Sr2Sb2O2S3 (C2/m)
functional: r2SCAN+rVV10
unit-cell volume: 388.3 Å³
number of atoms in the cell: 18

La₃PtGe₂ (Pnma)
functional: r2SCAN meta-GGA
unit-cell volume: 659.8 Å³
number of formula units Z: 4

ordered Zn₀.₂₅Cd₀.₇₅S (P6₃mc)
functional: r2SCAN+D3(BJ)-ATM
unit-cell volume (16 atoms): 376.7 Å³

CoPdSb₂ (P-3m1)
functional: HSE06 hybrid DFT
unit-cell volume: 72.44 Å³
number of formula units Z: 1